Simulation summary

ZnFeO(PO4) in Cc was studied in hybrid DFT (HSE06), where its calculated min. direct gap equals 3.62 eV. Na4GeO3 in Cc was studied in DFT (r2SCAN), where its energy separation between the two highest valence bands equals 0.59 eV. Within DFT (r2SCAN), tetragonal Ba4SrSn5O15 in P4/mmm is found to have an electron Fröhlich coupling constant of 1.43, a polaron binding energy for electrons of 78 meV, a polaron mass for electrons of 0.27 m_e and an average ħω_LO of 53 meV. Within hybrid DFT (HSE06), Ti4Co in I4/m (remark: doubtful: it includes the strain energy of another functional's geometry) is found to have a ΔE_f of 0.0 eV/atom.